Computed values

Q: What does HSE06 give for SrPb2Te2Se (C2/m, monoclinic)?
A: The enthalpy of mixing ΔH_mix from the P-3m1 end members SrPb2Te3 and SrPb2Se3 is 6.463 meV atom⁻¹.